Calculated properties

trigonal potassium neptunium chloride KNpCl6 (space group #163) / r2SCAN+rVV10 / net magnetic moment 0.00 μB/formula unit
triclinic Ga3P3Se2S10 (space group #1) / r2SCAN+rVV10 / net magnetic moment 0.00 μB/formula unit
tetragonal Fe4Ni2InGa intermetallic (space group #115) / DFT-PBEsol (remark: another spin order may be lower) / net magnetic moment 9.69 μB/formula unit
orthorhombic yttrium aluminum oxide Y3AlO6 (space group #36) / r2SCANh / net magnetic moment 0.00 μB/formula unit